Calculated properties

At the LDA level, InGaBAl3N6 [Cm] shows a volume of the unit cell of 247.6 Å³, a number of atoms in the cell of 24 and a volume per atom of 10.32 Å³.